{"formula": "Nb8Mn3LiO16", "sg": "P2", "xc": "r²SCAN", "unit cell volume (Z = 1) [Å³]": 325.9}
{"formula": "Ni3Nb", "sg": "R-3m", "xc": "r²SCAN", "volume of the unit cell (hexagonal axes, 36 atoms) [Å³]": 434.5}
{"formula": "AuBO2", "sg": "C2/c", "xc": "rev-vdW-DF2", "unit cell volume (Z = 4) [Å³]": 212.9}
{"formula": "Si4C3Ge", "sg": "Pmn21", "xc": "PET-OMat-S (machine-learned potential)", "unit cell volume [Å³]": 202.9, "number of formula units Z": 2, "volume per atom [Å³]": 12.68}
{"formula": "AcRbGeSe4", "sg": "P21/m", "xc": "r²SCAN+rVV10", "volume of the conventional unit cell (14 atoms) [Å³]": 439.6}
{"formula": "W2ULaB8", "sg": "Amm2", "xc": "r²SCAN", "remark": "doubtful", "volume of the conventional unit cell (24 atoms) [Å³]": 266.3}
{"formula": "Co4HoSb12", "sg": "Im-3", "xc": "GGA-PBE", "cell volume V (34 atoms) [Å³]": 777.6}
{"formula": "Al6PAs2Sb3", "sg": "P3m1", "xc": "PET-OMat-S (machine-learned potential)", "cell volume V (Z = 1) [Å³]": 315.5}
{"formula": "BiY3Se4", "sg": "Pm-3m", "xc": "MACE-MPA-0 (machine-learned potential)", "unit cell volume [Å³]": 204.1, "number of formula units Z": 1, "volume per atom [Å³]": 25.51}
{"formula": "NbNaRb2O4", "sg": "Pmmn", "xc": "HSE", "volume of the unit cell (16 atoms) [Å³]": 326.1}
{"formula": "AlScHgSe2Te2", "sg": "C2", "xc": "r²SCAN", "cell volume (Z = 2) [Å³]": 441.1, "volume per atom [Å³]": 31.50}
{"formula": "CuYBaSe3", "sg": "Cmcm", "xc": "r²SCAN", "unit cell volume (Z = 4) [Å³]": 622.3}
{"formula": "NiCoFe2", "sg": "Pmma", "xc": "MACE-MPA-0 (machine-learned potential)", "cell volume (8 atoms) [Å³]": 92.02, "volume per atom [Å³]": 11.50}
{"formula": "Ti3La4O12", "sg": "R-3", "xc": "TM", "unit cell volume (hexagonal axes, Z = 3) [Å³]": 701.3}
{"formula": "potassium cadmium trichloride (KCdCl3)", "sg": "Pm-3m", "xc": "MACE-MPA-0 (machine-learned potential)", "unit cell volume (5 atoms) [Å³]": 146.2, "volume per atom [Å³]": 29.23}
{"formula": "Ti5C2N3", "sg": "Immm", "xc": "GGA-PBE", "cell volume (20 atoms) [Å³]": 196.5}
{"formula": "Bi2VZr3Nb3", "sg": "P-62m", "xc": "HSE12", "unit cell volume (9 atoms) [Å³]": 185.3}
{"formula": "NiScO3", "sg": "R-3c", "xc": "r²SCAN", "volume of the conventional unit cell (hexagonal axes, Z = 6) [Å³]": 290.1, "volume per atom [Å³]": 9.672}
{"formula": "HfSnS3Se", "sg": "Pm", "xc": "vdW-DF2", "remark": "doubtful: this method may have relaxed the cell to another structure than the given one", "unit cell volume (Z = 1) [Å³]": 161.3}
{"formula": "C19H15NO5", "sg": "P-1", "xc": "r²SCAN+rVV10", "unit cell volume (Z = 2) [Å³]": 751.2}
{"formula": "Nb8SnTi7La8Ba12O60", "sg": "P3m1", "xc": "r²SCAN", "unit cell volume [Å³]": 1296, "number of atoms in the cell": 96, "volume per atom [Å³]": 13.50}
{"formula": "Mo2WReP4I4", "sg": "Pm", "xc": "rev-vdW-DF2", "cell volume [Å³]": 265.5, "number of atoms in the cell": 12}
{"formula": "GaB3N2As2", "sg": "P3m1", "xc": "PET-OMAD-S (machine-learned potential)", "volume of the unit cell (8 atoms) [Å³]": 89.18}
{"formula": "Fe2Y2B2C", "sg": "C2/m", "xc": "r²SCAN", "unit cell volume (Z = 2) [Å³]": 186.9}
{"formula": "PbLi2GeSe2S2", "sg": "Fmm2", "xc": "PET-OMat-S (machine-learned potential)", "volume of the conventional unit cell [Å³]": 732.1, "number of atoms in the cell": 32}
{"formula": "Ba2SbO6", "sg": "Fm-3m", "xc": "TM", "unit-cell volume [Å³]": 569.0, "number of atoms in the cell": 36}
{"formula": "GaZnRh", "sg": "C2/m", "xc": "r²SCAN", "cell volume V (12 atoms) [Å³]": 166.9, "volume per atom [Å³]": 13.91}
{"formula": "ordered Cd0.2Mg0.2Zn0.6O", "sg": "Cm", "xc": "SevenNet-0 (machine-learned potential)", "cell volume V [Å³]": 264.0, "number of atoms in the cell": 20}
{"formula": "Tl2SrO2", "sg": "R-3m", "xc": "r²SCAN+D3(BJ)", "unit cell volume (hexagonal axes, 15 atoms) [Å³]": 309.7}
{"formula": "Ti3Si3C5", "sg": "Cm", "xc": "GGA-PBEsol", "unit-cell volume [Å³]": 223.2, "number of atoms in the cell": 22, "volume per atom [Å³]": 10.15}
{"formula": "Ge3C", "sg": "P-4m2", "xc": "GGA-PBEsol", "cell volume V [Å³]": 67.78, "number of formula units Z": 1}
{"formula": "MnC2N2SeS", "sg": "Cm", "xc": "rVV10", "remark": "not the ground state", "volume of the conventional unit cell (Z = 2) [Å³]": 261.2}